Calculated properties

r²SCAN + spin-orbit coupling gives electrons in the conduction band of BaTe3O8 in C2/c a peak τ-scaled power factor σS²/τ at 300 K of 14 ×10¹⁰ W/(m K² s), a peak τ-scaled power factor σS²/τ at 600 K of 27 ×10¹⁰ W/(m K² s) and a peak τ-scaled power factor σS²/τ at 900 K of 36 ×10¹⁰ W/(m K² s).
HSE06 + spin-orbit coupling predicts that electrons in the conduction band of indium fluoride in Pm-3m has a peak τ-scaled power factor σS²/τ at 300 K of 2.7 ×10¹⁰ W/(m K² s), a peak τ-scaled power factor σS²/τ at 600 K of 7.7 ×10¹⁰ W/(m K² s) and a peak τ-scaled power factor σS²/τ at 900 K of 14 ×10¹⁰ W/(m K² s).
r²SCAN + spin-orbit coupling gives hole transport in Cd3MgO4 in Cmmm (remark: The undoped crystal's own electrons and holes change the coefficient by 10 μV/K or more up to 10¹⁸ per cm³ at 600 K and up to 10¹⁹ at 900 K, and the second set's often at heavier doping and lower temperature too. Those values, of which some even have their sign reversed, hang on the gap, and on giving electrons and holes the same relaxation time. r2SCAN usually makes a gap too narrow. HSE06 gives these bands a gap of 1.33 eV) a peak τ-scaled power factor σS²/τ at 300 K of 54 ×10¹⁰ W/(m K² s), a peak τ-scaled power factor σS²/τ at 600 K of 110 ×10¹⁰ W/(m K² s) and a peak τ-scaled power factor σS²/τ at 900 K of 150 ×10¹⁰ W/(m K² s).
r²SCAN + spin-orbit coupling gives electrons in GaAl4Sb5 in Imm2 a peak relaxation-time-normalized power factor at 300 K with S at least 100 μV K⁻¹ in absolute value of 15 ×10¹⁰ W/(m K² s).
r²SCAN + spin-orbit coupling predicts that electrons in the conduction band of Ba2Ge5Si3O18 in P-6 has a peak τ-scaled power factor σS²/τ at 300 K of 2.9 ×10¹⁰ W/(m K² s), a peak τ-scaled power factor σS²/τ at 600 K of 7.7 ×10¹⁰ W/(m K² s) and a peak τ-scaled power factor σS²/τ at 900 K of 13 ×10¹⁰ W/(m K² s).
r²SCAN + spin-orbit coupling gives hole transport in V2MgAg2BaO8 in P-3 a peak τ-scaled power factor σS²/τ at 300 K of 30 ×10¹⁰ W/(m K² s), a peak τ-scaled power factor σS²/τ at 600 K of 34 ×10¹⁰ W/(m K² s) and a peak τ-scaled power factor σS²/τ at 900 K of 32 ×10¹⁰ W/(m K² s).
HSE06 + spin-orbit coupling predicts that electrons in the conduction band of MgSrSi in Pnma has a peak τ-scaled power factor σS²/τ at 300 K of 11 ×10¹⁰ W/(m K² s), a peak τ-scaled power factor σS²/τ at 600 K of 37 ×10¹⁰ W/(m K² s) and a peak τ-scaled power factor σS²/τ at 900 K of 65 ×10¹⁰ W/(m K² s).
HSE06 + spin-orbit coupling gives electrons in the conduction band of SbTeSe in C2/m a peak τ-scaled power factor σS²/τ at 300 K of 13 ×10¹⁰ W/(m K² s), a peak τ-scaled power factor σS²/τ at 600 K of 35 ×10¹⁰ W/(m K² s) and a peak τ-scaled power factor σS²/τ at 900 K of 60 ×10¹⁰ W/(m K² s).